Calculated properties

- Bi1 Cl6 Fr2 Tl1 (P2_1/c): r2SCAN+rVV10 ΔE_f -1.7 eV/atom
- Mg6IrZn (I4/mmm): r2SCAN ΔE_f -0.2 eV/atom